Calculations on Cu3NiO(PO4)2 [P21/c] with r2SCAN+U and HSE06 yield an electronic permittivity of 3.52, an ionic permittivity of 5.14, a refractive index of 1.88, a birefringence of 0.075, a reflectance below the gap of 0.093 and an electronic polarisability of 17.3 Å³ per formula unit.

With HSE06, on the structure from r2SCAN, we obtain for MnGa2Se4 [I-4] an electronic permittivity of 6.12.

With r²SCAN, we obtain for GaTaO4 [I41md] an electronic permittivity of 4.70, an ionic permittivity of 31.3, a refractive index of 2.17, a birefringence of 0.068, a reflectance below the gap of 0.136 and an electronic polarisability of 8.58 Å³ per formula unit.

Calculations on NaPO3NH3 [P6_3, No. 173] with r²SCAN yield an electronic permittivity of 2.41, an ionic permittivity of 2.80, a refractive index of 1.55, a birefringence of 0.035, a reflectance below the gap of 0.047 and an electronic polarisability of 6.54 Å³ per formula unit.

With HSE, we obtain for MgZnSeS [P3m1] an electronic permittivity of 4.77, a refractive index of 2.18, a birefringence of 0.036, a reflectance below the gap of 0.138 and an electronic polarisability of 12.1 Å³ per formula unit.

Calculations on GaAl3N4 [P-43m, No. 215] with r²SCAN yield an electronic permittivity of 4.53, an ionic permittivity of 3.89, a refractive index of 2.13, a birefringence of 0.000, a reflectance below the gap of 0.130 and an electronic polarisability of 11.0 Å³ per formula unit.

With HSE, we obtain for TaSbO4 [Pnna] an electronic permittivity of 4.94, a refractive index of 2.22, a birefringence of 0.106, a reflectance below the gap of 0.144 and an electronic polarisability of 11.1 Å³ per formula unit. As measured, TaSbO4 (stibiotantalite, Pna21) has a refractive index of 2.457 (at 589 nm, greatest principal value, natural mineral) and a size of the birefringence of 0.08 (single crystal, at 589 nm).

With HSE, we obtain for Ni(VO)2(PO4)2·4H2O [I4/m, No. 87] an electronic permittivity of 2.82, a refractive index of 1.68, a birefringence of 0.004, a reflectance below the gap of 0.064 and an electronic polarisability of 23.3 Å³ per formula unit.